Within DFT-PBEsol, GaAlN2 in P3m1 is found to have a conventional cell volume of 43.68 Å³ and a number of formula units Z of 1.
LaPtTl in P-62m was studied in DFT-r2SCAN, where its unit cell volume (9 atoms) equals 221.0 Å³ and its volume per atom equals 24.55 Å³.
Within LAK, cubic strontium hafnate in Pm3̄m is found to have a volume of the unit cell (Z = 1) of 70.38 Å³.
Within DFT-PBEsol, GdLa₂O₃ in P3̄m1 is found to have a unit cell volume of 94.17 Å³ and a number of atoms in the cell of 6.
Within DFT-r2SCAN, AlLaOSe₂ in P4/nmm is found to have a cell volume of 211.2 Å³ and a number of atoms in the cell of 10.
ordered Hf₀.₅Zr₀.₅O₂ in P4/nbm was studied in DFT-r2SCAN, where its cell volume (12 atoms) equals 133.1 Å³.
Within r2SCAN+rVV10, C₁₈H₁₆S₂ in P2₁/c is found to have a cell volume V (72 atoms) of 697.2 Å³.
Bi₂O₆RuTi in R3 was studied in MACE-MPA-0 (machine-learned potential), where its unit cell volume (hexagonal axes, Z = 3) equals 384.8 Å³.
Within PET-MAD-S 1.6 (machine-learned potential), Ga₂PSb in Pmc2₁ is found to have a cell volume of 194.0 Å³, a number of formula units Z of 2 and a volume per atom of 24.24 Å³.
α-quartz silicon dioxide was studied in DFT-r2SCAN, where its conventional cell volume equals 113.8 Å³ and its number of formula units Z equals 3.
Within DFT-r2SCAN, Cd₂Cu₉La in P6₃/mmc is found to have a cell volume (24 atoms) of 355.0 Å³.
Within DFT-r2SCAN, Sc2Cr4Zn3C3 in C2/c is found to have a conventional cell volume of 601.9 Å³, a number of formula units Z of 4 and a volume per atom of 12.54 Å³.
Within PBE0, L21 Co₂MnSi is found to have a volume of the conventional unit cell of 175.0 Å³, a number of atoms in the cell of 16 and a volume per atom of 10.94 Å³.
MgLi2SiTe4 in I-42m was studied in DFT (LDA), where its cell volume V equals 458.3 Å³, its number of formula units Z equals 2 and its volume per atom equals 28.64 Å³.
BiGaSe in P2₁/m was studied in r2SCAN+D3(BJ), where its volume of the conventional unit cell (Z = 2) equals 178.3 Å³.
Within r2SCAN+rVV10, CsCuCdTe2 in Cmme is found to have a unit cell volume (Z = 4) of 686.4 Å³.
Within DFT-PBE, In2BP3O12 in P63/m is found to have a cell volume (Z = 2) of 473.0 Å³.
Within PET-OMat-S (machine-learned potential), PdPtSi in Amm2 is found to have a unit cell volume of 263.1 Å³ and a number of atoms in the cell of 18.
Al₂In₂N₃P in Cm was studied in DFT-r2SCAN, where its unit cell volume (Z = 2) equals 241.6 Å³.
Within MS0, SSe₂TeZn₄ in Pmm2 is found to have a cell volume V of 187.2 Å³, a number of formula units Z of 1 and a volume per atom of 23.40 Å³.
Within r2SCAN+rVV10, Bi₂InNa in P4/mmm is found to have a volume of the unit cell of 113.1 Å³ and a number of atoms in the cell of 4.
Within DFT-PBE, NbW in Pm3̄m is found to have a unit cell volume of 33.93 Å³ and a number of formula units Z of 1.
Within DFT-r2SCAN, Sc12Co5In in Immm is found to have a volume of the unit cell (36 atoms) of 702.0 Å³ and a volume per atom of 19.50 Å³.
Within vdW-DF2, Pb₅Si₂Sn in Amm2 is found to have a unit cell volume of 642.6 Å³, a number of formula units Z of 2 and a volume per atom of 40.16 Å³.
PoPt₂Se₃ in C2/m was studied in r2SCAN+rVV10, where its volume of the conventional unit cell (24 atoms) equals 595.7 Å³.
Within DFT-r2SCAN, Cu3GaS4 in Amm2 is found to have a unit cell volume of 287.0 Å³, a number of formula units Z of 2 and a volume per atom of 17.94 Å³.
Within DFT-HSE06, Ca2BiO2(AsO4) in Cmc21 is found to have a unit cell volume (Z = 4) of 596.0 Å³ and a volume per atom of 14.90 Å³.
F₈K₃Tl₃Zn in R3̄m was studied in DFT-r2SCAN, where its cell volume (hexagonal axes, 45 atoms) equals 902.2 Å³.
Within DFT-PBEsol, Fe₃O₄ (ferrosoferric oxide) in Cmcm (remark: not the ground state; doubtful) is found to have a volume of the conventional unit cell of 247.7 Å³ and a number of atoms in the cell of 28.
Within r2SCANh, Ba₇NaO₄₈Ta₁₆ in P3̄1m is found to have a cell volume (72 atoms) of 1115 Å³ and a volume per atom of 15.48 Å³.
ErCoC in P42/mmc was studied in DFT-PBEsol, where its cell volume equals 85.08 Å³ and its number of atoms in the cell equals 6.
Ta8Ru3In in P4/mmm was studied in r2SCAN+SOC, where its volume of the conventional unit cell (12 atoms) equals 206.2 Å³.